{"formula": "Mo3W4", "sg": "R3m", "xc": "GGA-PBEsol", "conventional cell volume (hexagonal axes) [Å³]": 326.3, "number of atoms in the cell": 21, "volume per atom [Å³]": 15.54}
{"formula": "Fe3Al5", "sg": "P4/mmm", "xc": "PET-OMat-S (machine-learned potential)", "conventional cell volume (8 atoms) [Å³]": 100.2}
{"formula": "Fe5Ni4", "sg": "I4/mmm", "xc": "r²SCAN", "conventional cell volume [Å³]": 202.0, "number of atoms in the cell": 18}
{"formula": "AlNVZr2", "sg": "P4/mmm", "xc": "r²SCAN", "conventional cell volume (5 atoms) [Å³]": 79.00}
{"formula": "CuGaSe2", "sg": "P4/mmm", "xc": "GGA-PBE", "conventional cell volume [Å³]": 75.93, "number of formula units Z": 1}
{"formula": "Co6Pt5Ti", "sg": "Cmmm", "xc": "GGA-PBEsol", "conventional cell volume [Å³]": 306.7, "number of formula units Z": 2}
{"formula": "Bi3LaO12Ti3", "sg": "Pc", "xc": "r²SCAN+rVV10", "conventional cell volume [Å³]": 478.8, "number of formula units Z": 2, "volume per atom [Å³]": 12.60}
{"formula": "ordered Rb0.5Cs0.5ZnAs0.25P0.75", "sg": "Cm", "xc": "GGA-PBEsol", "conventional cell volume [Å³]": 647.7, "number of atoms in the cell": 24}
{"formula": "Y4C2Te", "sg": "Cmcm", "xc": "r²SCAN", "conventional cell volume (28 atoms) [Å³]": 605.4}
{"formula": "AcBrSi", "sg": "P-3m1", "xc": "GGA-PBE", "conventional cell volume (Z = 2) [Å³]": 197.6}
{"formula": "epsilon-H2Zr", "xc": "r²SCAN", "conventional cell volume [Å³]": 54.90, "number of formula units Z": 2}
{"formula": "Cl2OSr2", "sg": "Cmmm", "xc": "GGA-PBE", "conventional cell volume [Å³]": 248.6, "number of formula units Z": 2}